GGA-PBEsol gives orthorhombic La2Cu2Al5Ga (space group No. 38) a mean interatomic distance between aluminum and its 4 nearest neighbouring atoms of 2.583 Å.